Computed values

Formula, Space group, Method, Reflectance (450 nm) [%], Reflectance (550 nm) [%], Reflectance (633 nm) [%], Reflectance (650 nm) [%]
orthorhombic NiZrHf, "Ima2, #46", r²SCAN, 53, 61, 62, 63